DFT results

Crystal  Space group  Method  SOC-induced split-off energy of the valence band [eV]  Spin-splitting energy ΔE (VB) [meV]  Conduction-band spin splitting [meV]
Ga3AlP4  I-42m  r2SCAN + SOC  0.075  0.00  1